Calculated properties

Zr₃SeS₅ (R3)
functional: optB88-vdW
conventional cell volume (hexagonal axes, Z = 3): 624.9 Å³

AlNi₁₂GeSi₂ (I4/mmm)
functional: DFT-PBE
conventional cell volume: 354.7 Å³
number of atoms in the cell: 32

TaTlO₄ (P2/c)
functional: DFT-r2SCAN
conventional cell volume: 154.1 Å³
number of atoms in the cell: 12

InAc₂CaN (P4/mmm)
functional: r2SCAN+rVV10
conventional cell volume: 141.6 Å³
number of formula units Z: 1

Ni₉Pt₂Fe (Cmmm)
functional: EAM (force field)
conventional cell volume (24 atoms): 269.5 Å³

ScTiN2 (P4/mmm)
functional: DFT-r2SCAN
conventional cell volume: 41.63 Å³
number of atoms in the cell: 4

LiCsTeBrCl₅ (P1)
functional: DFT-PBEsol
conventional cell volume: 298.2 Å³
number of atoms in the cell: 9
volume per atom: 33.14 Å³

BaV₂O₆·H₂O (P2₁2₁2₁)
functional: BLYP
remark: it relaxed far from the starting structure
conventional cell volume (Z = 4): 749.8 Å³

InAs (P4₂/mnm)
functional: PET-OMAD-S (machine-learned potential)
conventional cell volume (8 atoms): 239.1 Å³
volume per atom: 29.89 Å³

As2OSeS (P1)
functional: MS1
remark: doubtful: the cells may differ in a second way, such as a distortion that only some of them made, so their differences needn't come from the stated change
conventional cell volume (Z = 2): 246.3 Å³

WCa₂O₅ (C2)
functional: SevenNet-0 (machine-learned potential)
remark: doubtful: it relaxed to a cell whose proportions differ from the given one's by over 8%
conventional cell volume (Z = 2): 248.8 Å³
volume per atom: 15.55 Å³

Zr₃S₄ (Cmmm)
functional: DFT-r2SCAN
conventional cell volume (14 atoms): 275.7 Å³

Bi₂MgO₆ (P3̄1m)
functional: DFT-PBEsol
conventional cell volume: 116.3 Å³
number of atoms in the cell: 9

LaZrBi3 (Pbcm)
functional: r2SCAN+rVV10
conventional cell volume: 606.6 Å³
number of formula units Z: 4
volume per atom: 30.33 Å³

NiAcO₃ (Pm3̄m)
functional: DFT-r2SCAN
conventional cell volume: 59.00 Å³
number of atoms in the cell: 5

NpPaO₂F₆ (R3̄)
functional: DFT-r2SCAN
conventional cell volume (hexagonal axes, 30 atoms): 391.5 Å³

TiGeWO₆ (Cc)
functional: r2SCANh
conventional cell volume (36 atoms): 429.5 Å³

Co₂TaAs₂ (P3̄m1)
functional: PET-OMat-S (machine-learned potential)
conventional cell volume: 75.77 Å³
number of formula units Z: 1
volume per atom: 15.15 Å³

HfAgRbTe₃ (Cmcm)
functional: r2SCAN+rVV10
conventional cell volume: 746.4 Å³
number of atoms in the cell: 24

Ga₅FeY (P4/mmm)
functional: DFT-PBEsol
conventional cell volume (7 atoms): 117.2 Å³

CrBaSb₂ (I4/mmm)
functional: DFT-PBEsol
conventional cell volume: 456.1 Å³
number of formula units Z: 4

Ta₃WO₈ (Cmmm)
functional: PET-OMat-S (machine-learned potential)
conventional cell volume: 293.8 Å³
number of atoms in the cell: 24
volume per atom: 12.24 Å³

Ni₅Sc (P6/mmm)
functional: DFT-r2SCAN
conventional cell volume (Z = 1): 74.94 Å³

Au₂LaBaAs₂ (P3̄m1)
functional: PET-OMat-S (machine-learned potential)
conventional cell volume (Z = 1): 157.6 Å³

rock-salt PbTe (Fm-3m)
functional: DFT-PBE
conventional cell volume (Z = 4): 283.2 Å³

PbMo₃ (Pm3̄n)
functional: DFT-r2SCAN
conventional cell volume (8 atoms): 136.7 Å³

beta-Y₂NCl₃
functional: DFT-r2SCAN
conventional cell volume: 549.3 Å³
number of atoms in the cell: 24

CoRu8 (I4/mmm)
functional: GFN1-xTB (tight binding)
conventional cell volume (18 atoms): 244.5 Å³

Al₃Ga₄PAs₆ (R3m)
functional: DFT-HSE06
conventional cell volume (hexagonal axes): 948.2 Å³
number of atoms in the cell: 42

Zr3VCo8 (R3m)
functional: DFT-r2SCAN
conventional cell volume (hexagonal axes, 36 atoms): 484.9 Å³

SrAl2Y (Fm-3m)
functional: DFT-PBEsol
conventional cell volume: 408.1 Å³
number of formula units Z: 4
volume per atom: 25.51 Å³

HoK₃Br₆ (P2₁/c)
functional: r2SCAN+rVV10
conventional cell volume: 686.4 Å³
number of atoms in the cell: 20